DFT results

- In<sub>5</sub>NP<sub>2</sub>As<sub>2</sub> (R3m, #160): DFT-LDA unit cell volume (hexagonal axes) 717.1 Å³, number of formula units Z 3
- SnO2 (I4/m): DFT (PBEsol) cell volume 365.8 Å³, number of atoms in the cell 24
- KLu<sub>2</sub>NbO<sub>6</sub> (R3, #146): BLYP volume of the unit cell (hexagonal axes) 447.7 Å³, number of formula units Z 3
- MnCr2VSe6 (R-3): r2SCAN meta-GGA volume of the unit cell (hexagonal axes) 629.4 Å³, number of formula units Z 3
- LaGdV<sub>2</sub>O<sub>8</sub> (I-4m2, #119): DFT (PBE) cell volume V 354.4 Å³, number of formula units Z 2, volume per atom 14.77 Å³
- Ta<sub>4</sub>N<sub>2</sub>PAs (P-6m2, #187): DFT (PBEsol) conventional cell volume (8 atoms) 107.2 Å³
- Ti7AlN2 (Fm-3m): HSE06 hybrid DFT volume of the unit cell (Z = 4) 559.2 Å³
- TiSnPtS<sub>6</sub> (P3m1, #156): rev-vdW-DF2 volume of the unit cell 183.3 Å³, number of formula units Z 1
- Ti<sub>3</sub>N<sub>4</sub> (Pnma, #62): PET-MAD-S 1.6+D3(BJ) (machine-learned potential) unit-cell volume (28 atoms) 276.8 Å³
- bct Sn (I4/mmm): DFT (PBEsol) unit cell volume 52.55 Å³, number of atoms in the cell 2
- Ni<sub>2</sub>Ge<sub>3</sub> (P-3m1, #164): DFT (PBE) volume of the unit cell 75.76 Å³, number of formula units Z 1
- Au<sub>8</sub>Pd<sub>4</sub>InBi<sub>3</sub> (I4/mmm, #139): DFT (PBEsol) conventional cell volume 589.3 Å³, number of formula units Z 2